With PBEsol, we obtain for In$_4$GaB$_2$P$_7$ [Imm2] (+3% biaxial strain in the (010) plane, other dimensions held) a median photon energy of the optical transitions of 3.679 eV, an elastic strain energy of 18.48 meV per atom and an avg. in-plane stress (+ = tension) of 4.747 GPa. With PBEsol, we obtain for Hg$_3$BeS$_2$Se$_2$ [Cmm2] a median photon energy of the optical transitions of 3.326 eV. With r2SCAN, we obtain for CdHg$_3$MgSe$_5$ [Imm2] (at 1.5 GPa) a median photon energy of the optical transitions of 3.941 eV.